| Crystal | Space group | System | Functional | Remark | Result |
|---|---|---|---|---|---|
| tetragonal NbSiAs | P4/nmm | conduction electrons | HSE06+SOC | - | Seebeck coefficient at 900 K (doping 1e+18 per cm³) -16 μV/K; Seebeck coefficient at 900 K (doping 1e+19 per cm³) -16 μV/K; Seebeck coefficient at 900 K (doping 1e+20 per cm³) -19 μV/K; Seebeck coefficient at 900 K (doping 1e+21 per cm³) -37 μV/K |
| trigonal BaAs2O6 | P-31m | conduction electrons | r2SCAN+SOC | - | Seebeck coefficient at 900 K (doping 1e+18 per cm³) -546 μV/K; Seebeck coefficient at 900 K (doping 1e+19 per cm³) -350 μV/K; Seebeck coefficient at 900 K (doping 1e+20 per cm³) -167 μV/K |
| tetragonal NH4AgMoS4 | I-4 | conduction electrons | r2SCAN+SOC | The undoped crystal's own electrons and holes change the coefficient by 10 μV/K or more up to 10¹⁸ per cm³ at 900 K, and the second set's often at heavier doping and lower temperature too. Those values hang on the gap, and on giving electrons and holes the same relaxation time. r2SCAN usually makes a gap too narrow. HSE06 gives these bands a gap of 2.02 eV | Seebeck coefficient at 900 K (doping 1e+18 per cm³) -745 μV/K; Seebeck coefficient at 900 K (doping 1e+19 per cm³) -576 μV/K; Seebeck coefficient at 900 K (doping 1e+20 per cm³) -380 μV/K; Seebeck coefficient at 900 K (doping 1e+21 per cm³) -193 μV/K |
| spodiosite-type Ca2PO4Cl | - | conduction electrons | HSE06+SOC | - | Seebeck coefficient at 900 K (doping 1e+18 per cm³) -550 μV/K; Seebeck coefficient at 900 K (doping 1e+19 per cm³) -353 μV/K; Seebeck coefficient at 900 K (doping 1e+20 per cm³) -169 μV/K |
| tetragonal AlRh5Mg2B2 | P4/mbm | conduction electrons | r2SCAN+SOC | The undoped crystal's own electrons and holes change the coefficient by 10 μV/K or more up to 10²¹ per cm³ at 300 K, up to 10²¹ at 600 K and up to 10²¹ at 900 K, and the second set's often at heavier doping and lower temperature too. Those values, of which some even have their sign reversed, hang on the overlap, and on giving electrons and holes the same relaxation time. r2SCAN can close a real gap | Seebeck coefficient at 900 K (doping 1e+18 per cm³) 23 μV/K; Seebeck coefficient at 900 K (doping 1e+19 per cm³) 23 μV/K; Seebeck coefficient at 900 K (doping 1e+20 per cm³) 23 μV/K; Seebeck coefficient at 900 K (doping 1e+21 per cm³) 26 μV/K |
| tetragonal SnBeAg2Te4 | I-42m | conduction electrons | r2SCAN+SOC | The undoped crystal's own electrons and holes change the coefficient by 10 μV/K or more up to 10²⁰ per cm³ at 300 K, up to 10²⁰ at 600 K and up to 10²⁰ at 900 K, and the second set's often at heavier doping and lower temperature too. Those values hang on the overlap, and on giving electrons and holes the same relaxation time. r2SCAN can close a real gap | Seebeck coefficient at 900 K (doping 1e+18 per cm³) -10 μV/K; Seebeck coefficient at 900 K (doping 1e+19 per cm³) -13 μV/K; Seebeck coefficient at 900 K (doping 1e+20 per cm³) -44 μV/K; Seebeck coefficient at 900 K (doping 1e+21 per cm³) -82 μV/K |
| monoclinic AlAgTeS | Cc | positive charge carriers (holes) | HSE06+SOC | - | Seebeck coefficient at 900 K (doping 1e+18 per cm³) 752 μV/K; Seebeck coefficient at 900 K (doping 1e+19 per cm³) 554 μV/K; Seebeck coefficient at 900 K (doping 1e+20 per cm³) 358 μV/K; Seebeck coefficient at 900 K (doping 1e+21 per cm³) 170 μV/K |
| rhombohedral ordered MgTe0.25Se0.75 | R3m | positive charge carriers (holes) | r2SCAN+SOC | - | Seebeck coefficient at 900 K (doping 1e+18 per cm³) 556 μV/K; Seebeck coefficient at 900 K (doping 1e+19 per cm³) 358 μV/K; Seebeck coefficient at 900 K (doping 1e+20 per cm³) 166 μV/K; Seebeck coefficient at 900 K (doping 1e+21 per cm³) 70 μV/K |
| tetragonal tristrontium aluminate | I4/mmm | conduction electrons | r2SCAN+SOC | - | Seebeck coefficient at 900 K (doping 1e+18 per cm³) -659 μV/K; Seebeck coefficient at 900 K (doping 1e+19 per cm³) -461 μV/K; Seebeck coefficient at 900 K (doping 1e+20 per cm³) -271 μV/K; Seebeck coefficient at 900 K (doping 1e+21 per cm³) -105 μV/K |
| monoclinic C6H8AgN3O2 | P21 | positive charge carriers (holes) | HSE06+SOC | The holes are so heavy that they may hop rather than move in bands, which the calculation assumes | Seebeck coefficient at 900 K (doping 1e+18 per cm³) 795 μV/K; Seebeck coefficient at 900 K (doping 1e+19 per cm³) 596 μV/K; Seebeck coefficient at 900 K (doping 1e+20 per cm³) 398 μV/K; Seebeck coefficient at 900 K (doping 1e+21 per cm³) 198 μV/K |
| rhombohedral In4Ba3O9 | R32 | positive charge carriers (holes) | r2SCAN+SOC | - | Seebeck coefficient at 900 K (doping 1e+18 per cm³) 840 μV/K; Seebeck coefficient at 900 K (doping 1e+19 per cm³) 642 μV/K; Seebeck coefficient at 900 K (doping 1e+20 per cm³) 444 μV/K; Seebeck coefficient at 900 K (doping 1e+21 per cm³) 245 μV/K |
| tetragonal Cu4CaP2 | P42/mnm | conduction electrons | r2SCAN+SOC | The undoped crystal's own electrons and holes change the coefficient by 10 μV/K or more up to 10²¹ per cm³ at 300 K, up to 10²¹ at 600 K and up to 10²¹ at 900 K, and the second set's often at heavier doping and lower temperature too. Those values hang on the overlap, and on giving electrons and holes the same relaxation time. r2SCAN can close a real gap | Seebeck coefficient at 900 K (doping 1e+18 per cm³) -16 μV/K; Seebeck coefficient at 900 K (doping 1e+19 per cm³) -16 μV/K; Seebeck coefficient at 900 K (doping 1e+20 per cm³) -16 μV/K; Seebeck coefficient at 900 K (doping 1e+21 per cm³) -19 μV/K |
| Ta12WO33 | C2 | electrons | r2SCAN+SOC | - | Seebeck coefficient at 900 K (doping 1e+18 per cm³) -623 μV/K; Seebeck coefficient at 900 K (doping 1e+19 per cm³) -425 μV/K; Seebeck coefficient at 900 K (doping 1e+20 per cm³) -232 μV/K; Seebeck coefficient at 900 K (doping 1e+21 per cm³) -82 μV/K |
| SrSeO4 | P21/c | electrons | HSE06+SOC | - | Seebeck coefficient at 900 K (doping 1e+18 per cm³) -551 μV/K; Seebeck coefficient at 900 K (doping 1e+19 per cm³) -355 μV/K; Seebeck coefficient at 900 K (doping 1e+20 per cm³) -170 μV/K |
| Ag2Te2O7 | Imma | holes | r2SCAN+SOC | The undoped crystal's own electrons and holes change the coefficient by 10 μV/K or more up to 10²¹ per cm³ at 300 K, up to 10²¹ at 600 K and up to 10²¹ at 900 K, and the second set's often at heavier doping and lower temperature too. Those values, of which some even have their sign reversed, hang on the overlap, and on giving electrons and holes the same relaxation time. r2SCAN can close a real gap. HSE06 gives these bands a gap of 0.65 eV; The holes are so heavy that they may hop rather than move in bands, which the calculation assumes | Seebeck coefficient at 900 K (doping 1e+18 per cm³) -88 μV/K; Seebeck coefficient at 900 K (doping 1e+19 per cm³) -88 μV/K; Seebeck coefficient at 900 K (doping 1e+20 per cm³) -88 μV/K; Seebeck coefficient at 900 K (doping 1e+21 per cm³) -70 μV/K |
| Zn3GeF8 | Cm | electrons | r2SCAN+SOC | - | Seebeck coefficient at 900 K (doping 1e+18 per cm³) -720 μV/K; Seebeck coefficient at 900 K (doping 1e+19 per cm³) -522 μV/K; Seebeck coefficient at 900 K (doping 1e+20 per cm³) -324 μV/K; Seebeck coefficient at 900 K (doping 1e+21 per cm³) -129 μV/K |
| orthorhombic TiBi2O5 | Cmc21 | positive charge carriers (holes) | HSE06+SOC | - | Seebeck coefficient at 900 K (doping 1e+18 per cm³) 808 μV/K; Seebeck coefficient at 900 K (doping 1e+19 per cm³) 609 μV/K; Seebeck coefficient at 900 K (doping 1e+20 per cm³) 412 μV/K; Seebeck coefficient at 900 K (doping 1e+21 per cm³) 218 μV/K |
| orthorhombic La2Te2S | Cmc21 | conduction electrons | r2SCAN+SOC | - | Seebeck coefficient at 900 K (doping 1e+18 per cm³) -586 μV/K; Seebeck coefficient at 900 K (doping 1e+19 per cm³) -389 μV/K; Seebeck coefficient at 900 K (doping 1e+20 per cm³) -201 μV/K; Seebeck coefficient at 900 K (doping 1e+21 per cm³) -63 μV/K |
| Sr2P2S6 | P21/c | electrons | HSE06+SOC | - | Seebeck coefficient at 900 K (doping 1e+18 per cm³) -743 μV/K; Seebeck coefficient at 900 K (doping 1e+19 per cm³) -545 μV/K; Seebeck coefficient at 900 K (doping 1e+20 per cm³) -348 μV/K; Seebeck coefficient at 900 K (doping 1e+21 per cm³) -159 μV/K |
| rhombohedral AlGeTe | R-3m | conduction electrons | r2SCAN+SOC | The undoped crystal's own electrons and holes change the coefficient by 10 μV/K or more up to 10¹⁸ per cm³ at 900 K, and the second set's often at heavier doping and lower temperature too. Those values hang on the gap, and on giving electrons and holes the same relaxation time. r2SCAN usually makes a gap too narrow. HSE06 gives these bands a gap of 1.19 eV | Seebeck coefficient at 900 K (doping 1e+18 per cm³) -533 μV/K; Seebeck coefficient at 900 K (doping 1e+19 per cm³) -358 μV/K; Seebeck coefficient at 900 K (doping 1e+20 per cm³) -210 μV/K; Seebeck coefficient at 900 K (doping 1e+21 per cm³) -105 μV/K |
| NH4GaF4 | I4/mcm | electrons | HSE06+SOC | - | Seebeck coefficient at 900 K (doping 1e+18 per cm³) -552 μV/K; Seebeck coefficient at 900 K (doping 1e+19 per cm³) -355 μV/K; Seebeck coefficient at 900 K (doping 1e+20 per cm³) -170 μV/K |
| tetragonal InAgCaF6 | P42nm | conduction electrons | HSE06+SOC | - | Seebeck coefficient at 900 K (doping 1e+18 per cm³) -562 μV/K; Seebeck coefficient at 900 K (doping 1e+19 per cm³) -365 μV/K; Seebeck coefficient at 900 K (doping 1e+20 per cm³) -180 μV/K |
| monoclinic SnGaF5 | C2/c | positive charge carriers (holes) | HSE06+SOC | - | Seebeck coefficient at 900 K (doping 1e+18 per cm³) 825 μV/K; Seebeck coefficient at 900 K (doping 1e+19 per cm³) 627 μV/K; Seebeck coefficient at 900 K (doping 1e+20 per cm³) 428 μV/K; Seebeck coefficient at 900 K (doping 1e+21 per cm³) 226 μV/K |